Simulation summary

[r2SCAN+rVV10] Rb2NaBiF6 [Fm-3m]: cell volume V (40 atoms) = 708.8 Å³, volume per atom = 17.72 Å³
[MS-PBEl] tetragonal Ag3Al [#139]: unit cell volume (Z = 2) = 131.9 Å³